trigonal Sn₂VS₂Se₄ (#156) | r2SCAN+rVV10 | lowest optical phonon frequency at Γ (imaginary shown as negative) -147.3 cm⁻¹